Rb2BaOsO4 in I-4; r²SCAN shifted to the HSE06 gap; n(0): 2.00; electronic dielectric constant: 4.01; optical constant n at 589 nm: 2.09; double refraction at long wavelengths: 0.195; birefringence value (Δn) at λ = 589 nm: 0.231; energy at which direct absorption first reaches 1 per micrometre: 1.91 eV
BaSr4Pd in C2/c; DFT-r2SCAN; cell volume per atom: 49.5 Å³/atom
ferroelectric barium aluminum oxide, (0001) slab, BaO-terminated, with Ba3O3 beneath, from the bulk band edges; DFT-HSE06; surface electron affinity: 0.11 eV
Os2Al3 in I4/mmm; the Boltzmann equation for a metal (on r²SCAN's electron-phonon coupling, with PBEsol's spin-orbit correction); r2SCAN electron mean free path at 300 K, including any spin-orbit correction: 8.1 nm; intrinsic (phonon-limited) resistivity ρe-ph at T = 300 K (r²SCAN plus SOC correction, if any): 22.01 micro-ohm cm; ρ(300 K) for 8 nm × 8 nm wire (r2SCAN, SOC-corrected where applicable): 30.0 micro-ohm cm; Drude relaxation time at 300 K: 15.4 fs; resistivity anisotropy ρ_max/ρ_min (r2SCAN, with any spin-orbit correction): 3.90; phonon-limited resistivity at 300 K along the most conductive direction (r2SCAN, with any spin-orbit correction): 16.56 micro-ohm cm